According to r²SCAN+rVV10, glassy silicon boron oxide (Si₀.₅₈B₀.₄₂O₁.₇₉) (remark: a learned potential made the glass; the cells have voids) has a cv (harmonic, 100 K) of 0.290 J/(g K), a cv (harmonic, 150 K) of 0.439 J/(g K), a cv (harmonic, 200 K) of 0.569 J/(g K), a cv (harmonic, 250 K) of 0.683 J/(g K), a cv (harmonic, 300 K) of 0.781 J/(g K) and a cv (harmonic, 400 K) of 0.938 J/(g K).
According to r²SCAN+SOC, a (0 0 1) slab of PtPd₆Au₂ (C2/m) (15.8 Å film) has a work function of 5.2 eV.